First-principles data

formula, space group, system, method, result
Al2GaB2P5, Cm, +3% uniaxial strain along [010], HSE06, lowest ω_opt(Γ) (< 0 if imaginary) 111.9 cm-1
AuSn3Sb2, Immm, -, r2SCAN+rVV10, N_5d(EF) of Au in states/(eV·Au atom) 0.093; N_5s(EF) of Sn in states/(eV·Sn atom) 0.087; N_5p(EF) of Sn in states/(eV·Sn atom) 0.41; N_5s(EF) of Sb in states/(eV·Sb atom) 0.046; N_5p(EF) of Sb in states/(eV·Sb atom) 0.44
trigonal barium disilicide, P3̄m1, -1.2% uniaxial strain along [0001], r²SCAN, average lateral strain 0.195 %
Nb₂UO₇, Cmcm, -, r2SCAN+U, interband absorption edge 0.62 eV; percentage of solar radiation absorbed by an opaque slab 82 %; luminous transmittance of a 10 nm thick film 85 %; hyperbolic spectral bandwidth Δ(ħω) 0.00 eV; mean imaginary part of the interband dielectric function from 800 to 2500 nm 1.3